crystal  space group  method  incompressibility [GPa]
YZnIn₂  P4/mmm  PET-OMat-S (machine-learned potential)  54
Ba2SrIn3  Cmmm  DFT-r2SCAN  27
C₁₆H₂₈Cl₂N₄PdS₂  P1̄  r2SCAN+rVV10  12
Na₃Ag₃Sb₂  R3̄m  r2SCAN+rVV10  31
LaScSb  I4/mmm  DFT-r2SCAN  62
MoIr₇  Fm3̄m  DFT-PBEsol  378
BaTiCuAs₂  I4̄m2  DFT-r2SCAN  62
MgZn₃Te₄  P4̄3m  r2SCAN+rVV10  48
LaRh3P2  C2/m  DFT-r2SCAN  171
SrTi₄(PO₄)₆  R3̄  DFT-r2SCAN  68
NbW₂Cu₂Al₄  C2/m  SevenNet-l3i5 (machine-learned potential)  176
PdAg₃  Cmmm  DFT-r2SCAN  122